Formula  Space group  Case  Functional  First-shell Sn bond distance (max.) [Å]  εzz (z normal to the (010) plane) [%]
CuAgHgSnSe2Te2  C2  +0.8% biaxial strain in the (010) plane  r²SCAN  2.786  -1.138